Simulation summary

Ba₂CaAl₂Ge₂ [Immm]
functional: PBE
cell volume: 418.9 Å³
number of atoms in the cell: 14

Pt2Si [I4/mmm]
functional: PBE
cell volume: 95.77 Å³
number of atoms in the cell: 6

Ca₂AuCu [Amm2]
functional: r2SCAN
cell volume: 195.8 Å³
number of formula units Z: 2
volume per atom: 24.47 Å³

zinc-blende CdSe [F4̄3m]
functional: bond-order (force field)
cell volume (Z = 4): 220.8 Å³

cubic BaTiO3 [Pm-3m]
functional: PET-OMat-S (machine-learned potential)
cell volume (Z = 1): 65.62 Å³

La₃Cu₂Si₄ [C2/m]
functional: r2SCAN
cell volume (Z = 2): 386.8 Å³
volume per atom: 21.49 Å³

NiIn₂O₅ [C2/m]
functional: r²SCAN+U
cell volume: 368.0 Å³
number of atoms in the cell: 32

LaTaN₃ [P2₁/c]
functional: r²SCANh
cell volume: 272.2 Å³
number of formula units Z: 4

SrPbTi₂O₆ [P4/mmm]
functional: PBE
cell volume: 123.2 Å³
number of atoms in the cell: 10

SrScIn [P4/nmm]
functional: PBEsol
cell volume: 186.3 Å³
number of formula units Z: 2

LiPd2Sn [Fm-3m]
functional: PET-MAD-S 1.6 (machine-learned potential)
cell volume (16 atoms): 249.8 Å³

Cs2MoBr6 [I4/mmm]
functional: r²SCAN+rVV10
cell volume: 603.9 Å³
number of atoms in the cell: 18

Sr3Cu2Zn2Sb4 [P-3m1]
functional: LDA
cell volume (Z = 1): 274.2 Å³

BiTaC₂ [P6₃mc]
functional: r²SCAN+rVV10
cell volume (Z = 2): 153.6 Å³

Cs₃TeH [Pm3̄m]
functional: HSE06
cell volume: 208.2 Å³
number of atoms in the cell: 5

CuAl₃P₂Se₂ [P4̄m2]
functional: SCAN+rVV10
cell volume (Z = 1): 166.4 Å³

B₂TaNbO₈ [I4̄m2]
functional: PBEsol
cell volume (24 atoms): 212.1 Å³
volume per atom: 8.838 Å³

K₆InP₂ [I4/mcm]
functional: r²SCAN+rVV10
cell volume (Z = 4): 1868 Å³
volume per atom: 51.88 Å³

Na₄RhH₅ [I4]
functional: r2SCAN
cell volume (20 atoms): 253.0 Å³

Ge-I
functional: RPBE
cell volume (8 atoms): 203.5 Å³
volume per atom: 25.43 Å³

Rb₂PdPu₃O₁₂ [R3̄]
functional: r²SCAN+U
cell volume (hexagonal axes, Z = 3): 948.2 Å³

Bi₈B₂₇O₃₆F₉ [P1]
functional: r²SCAN+rVV10
cell volume (Z = 1): 1052 Å³
volume per atom: 13.15 Å³

LaMn7O12 [Im-3]
functional: r2SCAN
cell volume: 415.4 Å³
number of atoms in the cell: 40

FeSbS [Pmn2₁]
functional: PBEsol
cell volume (6 atoms): 97.54 Å³